Q: What does r²SCAN+rVV10 give for Rb₃Sr₂CaCl₉ in P-3m1, no. 164?
A: The Ca–Cl nearest-neighbor distance is 2.67 Å, the Sr–Cl nearest-neighbor distance is 2.79 Å and the Rb–Cl nearest-neighbor distance is 3.83 Å.

Q: What does r²SCAN+rVV10 give for BaSn₂Bi in Cm, no. 8?
A: The elastic stiffness constant C46 is 4.7 GPa.

Task: estimate the r²SCAN result for Na₂PbRh₂O₆ in C2/m, no. 12.
Answer: mean Bader effective charge Q_B of Na 0.88 e, mean Bader effective charge Q_B of Pb 1.90 e, mean Bader effective charge Q_B of Rh 1.34 e and mean Bader effective charge Q_B of O -1.06 e

Q: What does r²SCAN+rVV10 give for Ta₂B (001) with a Pt (100) overlayer, coincidence cell 2?
A: The ideal work of separation (W_sep) is 6.39 J/m2, the shortest interfacial contact distance is 2.61 Å and the contact potential across the interface is 0.822 eV.

Q: What does HSE give for the germanium–gallium complex (Ge_Zr–Ga_Zr) in monoclinic zirconium dioxide (remark: a level of Ga_Zr–Ge_Zr may be missing; shallow levels aren't counted)?
A: The most negative thermodynamically stable charge state is -3 e.

Q: What does r²SCAN give for Tb₄Si₂O₇S₃ in I4₁/amd, no. 141 (remark: 4f levels left out)?
A: The calculated E_g^dir is 3.06 eV.

Task: estimate the r²SCAN+rVV10 with HSE06 band edges result for a zirconium substitutional on scandium (Zr_Sc) in scandium iodide (ScI₃) in R-3, no. 148.
Answer: (+/0) CTL above the VBM 1.92 eV, (+/0) CTL below the CBM 1.12 eV, (0/-) CTL above the VBM 2.63 eV and (0/-) CTL below the CBM 0.41 eV

Task: estimate the r²SCAN+rVV10 result for glassy 10GeO₂·90TeO₂ (remark: a learned potential made the glass; this method failed its lab check; its conductivities tend to be low).
Answer: κ_AF(300 K) 0.516 W/mK and thermal diffusivity at room temperature 0.246 mm²/s

Task: estimate the MACE-MPA-0 (machine-learned potential) result for an antimony substitutional on selenium (Sb_Se) (next to 1 Cd, 1 Mg and 2 Zn) in MgCdZn₂Se₄ in Cm, no. 8 (1 of 16 replaced).
Answer: substitution energy 2.09 eV

Q: What does PBEsol0 give for SnPbGe₃Si₃ in Pm, no. 6?
A: The calculated minimum direct band gap is 1.009 eV.

Task: estimate the r²SCAN+SOC result for rock salt hafnium carbide in Fm-3m, no. 225 (remark: The undoped crystal's own electrons and holes change the coefficient by 10 μV/K or more up to 10²¹ per cm³ at 300 K, up to 10²¹ at 600 K and up to 10²¹ at 900 K, and the second set's often at heavier doping and lower temperature too. Those values, of which some even have their sign reversed, hang on the overlap, and on giving electrons and holes the same relaxation time. r2SCAN can close a real gap. HSE06 gives these bands no gap).
Answer: undoped Seebeck coefficient at room temperature -11 μV K⁻¹, undoped Seebeck coefficient at 600 K -19 μV K⁻¹ and undoped Seebeck coefficient at 900 K -24 μV K⁻¹

Task: estimate the HSE result for KNaRuOsO₆ in R-3, no. 148.
Answer: calculated E_g^dir 1.45 eV

Task: estimate the HSE result for InAl₂P₂N in I-4m2, no. 119.
Answer: calculated energy gap 1.12 eV

Q: What does GGA-PBEsol give for Ba₃La in Pmm2, no. 25 (at the lattice parameters of Ba₃Sr)?
A: The average nearest-neighbor distance ⟨d_NN⟩ is 4.225 Å and the average La-site bond length (12 nearest neighbors) is 4.293 Å.

Q: What does HSE give for BeFe₂Br₈ in P1, no. 1?
A: The calculated energy gap is 2.77 eV.

Q: What does GGA-PBEsol give for CdPb₂SeTe₂ in I-4m2, no. 119 (at the lattice parameters of CdHg₂SeTe₂)?
A: The minimum optical phonon frequency ω_min at the Γ point (imaginary modes negative) is -59.15 cm-1.

Task: estimate the r²SCAN result for trizinc diantimonide (Zn₃Sb₂) in P-42₁m, no. 113.
Answer: reflectance (λ = 450 nm) 54 %, reflectance (λ = 550 nm) 51 %, reflectance (λ = 633 nm) 49 % and reflectance (λ = 650 nm) 48 %

Q: What does optB88-vdW give for a neutral iridium vacancy (V_Ir) (site 1 of 2) in Ti₆Ir₇Al₁₆ in Fm-3m, no. 225 (29 atoms per supercell)?
A: The DOS near E_F (about ±0.4 eV) is 0.480 states/eV per atom.

Task: estimate the r²SCAN with HSE06 band edges result for a nitrogen substitutional on oxygen (N_O) in ilmenite-type magnesium metasilicate.
Answer: (3+/2+) CTL below the CBM 7.57 eV, (2+/0) CTL above the VBM 1.63 eV, (2+/0) CTL below the CBM 6.51 eV, (0/-) CTL above the VBM 3.32 eV and (0/-) CTL below the CBM 4.82 eV

Task: estimate the HSE result for Pd₂VTe₆ in Pnnm, no. 58.
Answer: calculated energy gap 0.00 eV

Task: estimate the r²SCAN result for K₂NaAlO₃ in Cmme, no. 67.
Answer: incompressibility 67 GPa

Task: estimate the r²SCAN+rVV10 with HSE06 band edges result for a chlorine substitutional on oxygen (Cl_O) in vanadium(V) oxide (V₂O₅) in Pnma, no. 62 (on the 4c site with fractional coordinates (0.29, 0.25, 0.88)).
Answer: (+/0) CTL above the VBM 2.65 eV and (+/0) CTL below the CBM 0.91 eV

Task: estimate the r²SCAN+U result for NaTlPu₂Cl₈ in P2/m, no. 10.
Answer: hull distance 62 meV atom⁻¹ and crystallographic density D_x 4.34 g/cm3

Q: What does r²SCAN give for mawsonite (Cu₆Fe₂SnS₈)?
A: The mean force-constant self-term for Cu is 68 N/m, the mean force-constant self-term for Fe is 167 N/m, the mean force-constant self-term for Sn is 212 N/m and the mean force-constant self-term for S is 150 N/m.